DFT (r2SCAN) run on SrCaCu (R-3m) finished: unit-cell volume (hexagonal axes) = 648.5 Å³, number of formula units Z = 6, volume per atom = 36.03 Å³
EAM (force field) run on PtAl4 (I4/m, tetragonal) finished: unit-cell volume (Z = 2) = 154.8 Å³
DFT (r2SCAN) run on Y4Ge (P-3m1, trigonal) finished: unit-cell volume = 155.4 Å³, number of formula units Z = 1
r2SCAN+rVV10 run on HfSb2S5 (R-3m, rhombohedral) finished: unit-cell volume (hexagonal axes) = 568.3 Å³, number of formula units Z = 3, volume per atom = 23.68 Å³
r2SCAN+rVV10 run on Na3Mg4Sn4 (Immm, orthorhombic) finished: unit-cell volume = 585.4 Å³, number of atoms in the cell = 22
PET-OMat-S (machine-learned potential) run on ScIrCoAl (I-4m2, tetragonal) finished: unit-cell volume = 115.1 Å³, number of formula units Z = 2
DFT (PBEsol) run on Li2BeGe (Imm2, orthorhombic) finished: unit-cell volume = 98.13 Å³, number of atoms in the cell = 8
r2SCAN+rVV10 run on Ta2Sn3S2Se8 (P3m1, trigonal) finished: unit-cell volume (15 atoms) = 362.1 Å³
PET-OMat-S+D3(BJ) (machine-learned potential) run on Ba4Li3AgSb4 (Imm2, orthorhombic) finished: unit-cell volume = 737.2 Å³, number of atoms in the cell = 24
DFT (r2SCAN) run on DyRuSiB (P2_12_12_1, orthorhombic) finished: unit-cell volume = 235.5 Å³, number of atoms in the cell = 16
DFT (PBEsol) run on SnGe (R3m, rhombohedral) finished: unit-cell volume (hexagonal axes) = 864.3 Å³, number of formula units Z = 15
AM05 run on Sc2AsSb (P4/mmm, tetragonal) finished: unit-cell volume = 88.84 Å³, number of formula units Z = 1